Simulation summary

r²SCAN with spin–orbit coupling predicts that HgBeTe₂ in I4̄2d, tetragonal has an a-axis Seebeck coefficient α_a (undoped, T = 600 K) of -371 uV/K, an a-axis Seebeck coefficient α_a (undoped, T = 900 K) of -280 uV/K, a thermoelectric power of the undoped crystal parallel to the c axis at 600 K of 683 uV/K and a thermoelectric power of the undoped crystal parallel to the c axis at 900 K of 476 uV/K.
r²SCAN+rVV10 predicts that Tb7MnI12 in R-3 (at 300 K) has a median phonon MFP for thermal transport of 24 nm, a median heat-carrier speed of 1.4 km/s and a median heat-carrier lifetime of 17 ps.